First-principles data

Formula & Space group & Case & Theory & Remark & Result \\
\hline
Ba4SrGe2N6 & Cc & (110) surface & r²SCAN & may be polar & surface formation energy 0.8 J m⁻² \\
Fe2RhIr & No. 123 & - & r²SCAN & - & maximum spin moment within an atomic sphere 3.39 Bohr magnetons; total energy of the lowest non-AM ordering minus that of the lowest AM ordering -248 meV per magnetic atom \\
Cs2KRuH6 & Fm-3m & - & GGA-PBEsol & - & total magnetic moment per atom 0.1 μB/atom \\
GeTe & No. 156 & sheet, number of layers: 3 & vdW-DF-C09 & - & cleavage energy Ecl 0.5 J m⁻² \\
AgSeCl4 & No. 15 & - & r2SCAN+rVV10 & - & hole eff. mass (3° from ab-plane normal) 0.52 m_0; valence-band hole effective mass at an angle of 3° to a 2.5 m_0 \\
Co2InGa & No. 123 & - & r²SCAN & - & N(EF) 0.43 per eV per atom \\
CePdIn2 & No. 63 & - & r²SCAN & - & Ce 5d partial density of states at the Fermi level per eV per Ce atom 0.95; Ce 4f partial density of states at the Fermi level per eV per Ce atom 0.37; Pd 4d partial density of states at the Fermi level per eV per Pd atom 0.16; In 5s partial density of states at the Fermi level per eV per In atom 0.070; In 5p partial density of states at the Fermi level per eV per In atom 0.46 \\
CaInBi4 & Cmcm & - & r2SCAN+rVV10 & - & Ca 3d partial density of states at the Fermi level per eV per Ca atom 0.37; In 5s partial density of states at the Fermi level per eV per In atom 0.11; In 5p partial density of states at the Fermi level per eV per In atom 0.39; Bi 6s partial density of states at the Fermi level per eV per Bi atom 0.045; Bi 6p partial density of states at the Fermi level per eV per Bi atom 0.55 \\
Rb3Ta(O2)4 & I-42m & (110) surface, ending in half a plane of Rb over O & r²SCAN & - & energy of filled surface states above the top of the valence band 0.25 eV; direction-averaged surface stress (tensile positive) 0.2 N/m \\
In2AsSb & P3m1 & - & PET-OMAD-S (machine-learned potential) & - & stiffness matrix element C44 17.87 GPa; Voigt-Reuss-Hill Poisson ratio ν_VRH 0.307; empirically estimated Vickers hardness 3.011 GPa; speed of sound (longitudinal, polycrystalline) 3.566 km s⁻¹; speed of sound (shear waves, polycrystal) 1.881 km s⁻¹; Debye temperature from elastic constants 198.4 K \\
Ba2CrO4(001) surface & No. 62 & Ba termination above 2 O, from the bulk band edges & HSE & - & surface electron affinity (EA) 0.1 eV \\
LaCeH2Cl4 & No. 187 & - & r2SCAN+rVV10 & - & formation enthalpy -2.1 eV per atom \\
I4/mcm Fe2B(101) on P63/mmc YSF(10-10) & - & - & r2SCAN+rVV10 & - & d_min (film–substrate) 1.99 Å; interface dipole potential -0.0510 eV \\
wurtzite CdTe & No. 186 & +3% biaxial strain in (11-20), no Poisson relaxation & SevenNet-l3i5 (machine-learned potential) & - & lowest zone-center optical phonon frequency (negative if imaginary) 29.79 cm^-1 \\
NbMnPt2 & P4/mmm & - & r²SCAN & - & average partial charge on niobium by Bader partitioning 1.32 e; average partial charge on manganese by Bader partitioning 0.65 e; average partial charge on platinum by Bader partitioning -0.99 e \\
Ba3SrS4(110) surface & No. 123 & Ba3SrS4 termination above Ba3SrS4, from the bulk band edges & HSE & - & surface electron affinity (EA) 1.9 eV \\
brannerite-type MgV2O6 & - & - & GW (G0W0@r2SCAN) & - & calculated E_gap 4.9 eV \\
Y4AuTe & No. 62 & - & r²SCAN & - & average atomic basin volume of yttrium from Bader analysis 21.4 Å^3; average atomic basin volume of gold from Bader analysis 39.1 Å^3; average atomic basin volume of tellurium from Bader analysis 40.5 Å^3 \\
Ag2MgSnS4 & No. 111 & tin-site antimony (Sb_Sn), at the allowed chemical potentials that minimize its formation energy & r2SCAN with HSE06 band edges & - & formation energy (charge +1, Fermi level at VBM) -0.08 eV; formation energy (charge 0, Fermi level at VBM) 0.84 eV; formation energy (charge -1, Fermi level at VBM) 2.17 eV \\
Ti1.5Al0.5O3 & No. 2 & random alloy & r2SCAN+U & - & formation enthalpy -3.2 eV per atom \\
Nb2Ru3In & P4/mmm & - & r²SCAN & - & total magnetic moment per atom 0.0 μB/atom \\
SnVBr4 & No. 10 & - & r2SCAN+U+rVV10 & - & E_hull 53 meV per atom; theoretical density 4.56 g/cm³; ΔHf (incl. SOC) -0.959 eV per atom \\
Ir2HfSi & No. 63 & - & r²SCAN & - & formation enthalpy -1.0 eV per atom \\
MnNi3Zn4 & No. 71 & - & r²SCAN & - & saturation magnetization 0.55 T; P(EF) -12 % \\